First-principles data

r²SCAN predicts that PdMgSr4 in C2/c has a Sr 4d PDOS at EF (states/eV/Sr atom) of 0.82 and a Pd 4d PDOS at EF (states/eV/Pd atom) of 0.092. r²SCAN predicts that Pd6LaSb4 in P-6m2 has a La 5d PDOS at EF (states/eV/La atom) of 0.40, a La 4f PDOS at EF (states/eV/La atom) of 0.10, a Pd 4d PDOS at EF (states/eV/Pd atom) of 0.22, a Sb 5s PDOS at EF (states/eV/Sb atom) of 0.066 and a Sb 5p PDOS at EF (states/eV/Sb atom) of 0.36. r²SCAN predicts that Pd3CaSb2 in C2/m has a Ca 3d PDOS at EF (states/eV/Ca atom) of 0.25, a Pd 4d PDOS at EF (states/eV/Pd atom) of 0.29, a Sb 5s PDOS at EF (states/eV/Sb atom) of 0.046 and a Sb 5p PDOS at EF (states/eV/Sb atom) of 0.49. r2SCAN+rVV10 predicts that UMnTl2Te4 in P2/m has a Tl 6s PDOS at EF (states/eV/Tl atom) of 0.009, a Tl 6p PDOS at EF (states/eV/Tl atom) of 0.039, a Mn 3d PDOS at EF (states/eV/Mn atom) of 0.017, a U 6d PDOS at EF (states/eV/U atom) of 0.076, a U 5f PDOS at EF (states/eV/U atom) of 1.23 and a Te 5s PDOS at EF (states/eV/Te atom) of 0.005.